Computed values

compound & symmetry & case & theory & electron mobility along the stress direction at room temperature [cm²/(V s)] \\
\hline
tetragonal Al$_2$PSb & #115 & -1% uniaxial strain along [100] & PBEsol on HSE06 bands + spin-orbit coupling & 536.6 \\